First-principles data

With r2SCAN, we obtain for Ru₅Al₄Si (P4/mmm) a states at the Fermi level of 0.66 per eV per atom.
Calculations on TaNb₄Ni₄P₄ (I4/m) with r2SCAN yield a states at the Fermi level of 0.40 per eV per atom.